1. hexagonal Fe3PbTe2 [P63/mmc], in the Fe3GeTe2 lattice: rVV10 total magnetic moment per atom 1.04 μB/atom
2. orthorhombic MgCr3N4 [Cmmm]: r2SCAN maximum local magnetic moment 2.28 μB, saturation magnetization 0.00 T, absolute DOS spin polarization at EF 0.00 %, energy gain of the FM state over the most stable alternative spin configuration -144 meV per magnetic atom
3. Sr2CaAu4Sn3 [P-4m2]: r2SCAN abs. cross section per particle volume (small sphere in water, 400–700 nm) 19 μm²/μm³, abs. cross section per particle volume (small sphere in water, 700–1350 nm) 7.2 μm²/μm³
4. monoclinic InNbO4 [P2/c]: r²SCAN+rVV10 total magnetic moment per atom 0.00 μB/atom